Simulation summary

compound  space group  system  theory  remark  result
TmCuB5O10  Ibam  -  r²SCAN  -  effective density of valence states at 300 K 2.5e+20 per cm³; distance to the next valence band of its spin 0.03 eV; distance to the valence top of the other spin 0.22 eV
orthorhombic SnPt2Ca2  Immm, #71  -  HSE12  without LO-TO splitting  highest zone-center phonon 203 cm⁻¹
C10H14O4Pt  P-1  -1.6% biaxial strain in the (001) plane  DD-RSH-CAM  -  theoretical band gap 5.45 eV
wurtzite MgTe  P63mc  (11-20) surface, ending in MgTe over MgTe  r2SCAN+rVV10  -  surface energy 0.44 J/m²